Calculated properties

When Bi5Fe2O12 (space group C2/m) is calculated with r2SCAN+U (remark: with spin-orbit coupling), the E_hull (compound itself excluded from the hull) is 63 meV per atom.

When GeSi35C36 (space group P3m1) is calculated with DFT-r2SCAN, the E_hull (compound itself excluded from the hull) is 28 meV per atom.

When HgVO3 (space group Pnma) is calculated with r2SCAN+U, the E_hull (compound itself excluded from the hull) is 198 meV per atom.